| Formula | Symmetry | Case | Method | Harmonic mean of the directional hole effective masses [mₑ] |
|---|---|---|---|---|
| cubic NaH | Fm-3m | - | rSCAN | 1.527 |
| hexagonal Na3Sb | P6_3/mmc | - | WC | 0.189 |
| rock-salt SrS | Fm-3m | - | DFT-LDA | 0.491 |
| monoclinic ordered Ga0.75Al0.125In0.125P | Pm | under uniaxial strain of -1.6% in the [010] direction | PBE+D3(BJ) | 0.226 |